PBE0 gives tetragonal scheelite BiVO4 a volume of the conventional unit cell of 303.6 Å³ and a number of atoms in the cell of 24.
r²SCAN+rVV10 gives orthorhombic Ca2TeSe (space group Pmmn) a cell volume of 230.7 Å³ and a number of formula units Z of 2.
MACE-MPA-0+D3(BJ) (machine-learned potential) predicts that trigonal SrTiP2O8 (space group P-3m1) has a cell volume V of 158.3 Å³, a number of atoms in the cell of 12 and a volume per atom of 13.19 Å³.
r²SCAN+U+rVV10 gives triclinic CsPb2TiCl8 (space group P-1) a cell volume V of 347.9 Å³ and a number of formula units Z of 1.
DFT (PBEsol) predicts that Cd2SiGeO6 (space group R3) has a cell volume V (hexagonal axes) of 327.2 Å³, a number of formula units Z of 3 and a volume per atom of 10.91 Å³.
r²SCAN+rVV10 predicts that beta-HfNI has a cell volume V (hexagonal axes, Z = 6) of 370.6 Å³.
B3LYP predicts that rhombohedral YFe3 (space group R-3m) has a conventional cell volume (hexagonal axes, Z = 9) of 598.3 Å³.
r2SCAN meta-GGA gives Y6ScZr3Pt6 (space group P312) a unit cell volume of 355.0 Å³, a number of formula units Z of 1 and a volume per atom of 22.19 Å³.
DFT (PBE) gives orthorhombic Hf2Te2H3F (space group Fmmm) a unit cell volume (32 atoms) of 705.0 Å³.
HSE06 hybrid DFT predicts that tetragonal Ag2GaBO4 (space group I-4) has a conventional cell volume of 180.8 Å³ and a number of atoms in the cell of 16.
r²SCAN+rVV10 predicts that trigonal TlInW2O8 (space group P-3m1) has a volume of the conventional unit cell (12 atoms) of 216.8 Å³ and a volume per atom of 18.07 Å³.
HISS+SOC predicts that tetragonal Pb3Hg2S5 (space group I4/mmm) has a unit cell volume of 485.0 Å³ and a number of formula units Z of 2.